Calculated properties

| Formula | Space group | Method | Degree of spin polarisation at the Fermi energy [%] |
|---|---|---|---|
| CoMnN2 | R3m, #160 | r2SCAN meta-GGA | -65 |
| La2Mg2Co | P4/mmm, #123 | r2SCAN meta-GGA | 22 |